Calculated properties

According to r2SCAN+rVV10, trigonal dicesium cerium hexachloride (P-3m1) has a highest phonon frequency of 304 cm-1, a highest longitudinal phonon frequency at gamma of 304 cm-1, a mean phonon frequency of 120 cm-1, a Debye temperature of the mean phonon frequency of 230 K, a widest phonon gap of 97 cm-1 and a zero point energy of 22.3 meV/atom.

At the r²SCAN level, rhombohedral KZn4Sb3O12 (R3) shows a highest phonon frequency of 732 cm-1, a highest longitudinal phonon frequency at gamma of 723 cm-1, a mean phonon frequency of 357 cm-1, a Debye temperature of the mean phonon frequency of 684 K, a widest phonon gap of 20 cm-1 and a zero point energy of 66.3 meV/atom.

According to r2SCAN+rVV10, triclinic C3H5NS2 (P-1) has a highest phonon frequency of 3250 cm-1, a highest longitudinal phonon frequency at gamma of 3250 cm-1, a mean phonon frequency of 1094 cm-1, a Debye temperature of the mean phonon frequency of 2099 K, a widest phonon gap of 1445 cm-1 and a zero point energy of 203.5 meV/atom.

At the r²SCAN level, hexagonal SrNi2Al9 (P6/mmm) shows a highest phonon frequency of 468 cm-1, a mean phonon frequency of 229 cm-1, a Debye temperature of the mean phonon frequency of 439 K, a widest phonon gap of 124 cm-1, a zero point energy of 42.6 meV/atom and an isochoric specific heat at 298 K of 0.597 J/(g K).

According to r²SCAN, MgP2 (Pna21) has a highest phonon frequency of 471 cm-1, a mean phonon frequency of 272 cm-1, a Debye temperature of the mean phonon frequency of 522 K, a widest phonon gap of 40 cm-1, a zero point energy of 50.6 meV/atom and an isochoric specific heat at 298 K of 0.737 J/(g K).

At the r²SCAN level, Co13Pt3 (P-6m2) shows a highest phonon frequency of 273 cm-1, a mean phonon frequency of 175 cm-1, a Debye temperature of the mean phonon frequency of 335 K, a widest phonon gap of 0 cm-1, a zero point energy of 32.5 meV/atom and an isochoric specific heat at 298 K of 0.277 J/(g K).

According to r²SCAN, monoclinic La2MgNbO6 (P2_1/c) has a highest phonon frequency of 687 cm-1, a mean phonon frequency of 310 cm-1, a Debye temperature of the mean phonon frequency of 595 K, a widest phonon gap of 43 cm-1, a zero point energy of 57.7 meV/atom and an isochoric specific heat at 298 K of 0.412 J/(g K).

At the r2SCAN+rVV10 level, monoclinic MnSnSe4 (P2/m) (remark: may be too low, without LO-TO splitting) shows a highest phonon frequency of 278 cm-1.